First-principles data

With WC, we obtain for VMoSSeTe2 (No. 156) (remark: another spin order may be lower) a magnetic moment of 0.72 μB per formula unit.
With r2SCAN+U, we obtain for tavorite-type V(PO4)F a magnetic moment of 1.00 μB per formula unit.